Calculated properties

With WC, we obtain for Au3RbTe2 (P-3m1) (remark: doubtful: it relaxed to a cell whose proportions differ from the given one's by over 8%) an elastic-constant Debye temperature TD of 116.5 K. With GGA-PBEsol, we obtain for Cd5Be3S8 (R3m) an elastic-constant Debye temperature TD of 279.3 K. Calculations on InY2LaN (P4/mmm) with PET-OMAD-S (machine-learned potential) yield an elastic-constant Debye temperature TD of 315.9 K. With GGA-PBEsol, we obtain for Ga5ZnZr2 (Cmmm) an elastic-constant Debye temperature TD of 408.9 K. With PET-OMAD-S (machine-learned potential), we obtain for BAl6P2As5 (Imm2) an elastic-constant Debye temperature TD of 415.9 K. Calculations on Rb3NaAg2Bi2 (Pm) with r²SCAN yield an elastic-constant Debye temperature TD of 111.2 K. With HSE, we obtain for ZrHfLa2Ge2 (Immm) an elastic-constant Debye temperature TD of 186.8 K. Calculations on AlRhMo2 (P4/mmm) (at the lattice parameters of Mo2RhCo) with GGA-PBEsol yield an elastic-constant Debye temperature TD of 485.0 K. With GGA-PBEsol, we obtain for BiNbHf2 (P4/mmm) an elastic-constant Debye temperature TD of 267.1 K. With DFT-LDA, we obtain for HfZnF6 (P-31c) an elastic-constant Debye temperature TD of 316.8 K. With GGA-PBEsol, we obtain for LiInCaS3 (C2/m) an elastic-constant Debye temperature TD of 376.3 K. Calculations on LiBaAs (Cmcm) with PET-MAD-S 1.6 (machine-learned potential) yield an elastic-constant Debye temperature TD of 227.1 K. With GGA-PBEsol, we obtain for CoV10 (C2/m) an elastic-constant Debye temperature TD of 385.7 K. Calculations on TiCoGa2 (Cmcm) (on the lattice of ZrCoGa2) with GGA-PBEsol yield an elastic-constant Debye temperature TD of 359.0 K. With r²SCAN, we obtain for Sn2CdBeAs4 (I-4) an elastic-constant Debye temperature TD of 283.5 K. Calculations on V4WTa (Cmmm) with r²SCAN yield an elastic-constant Debye temperature TD of 276.9 K.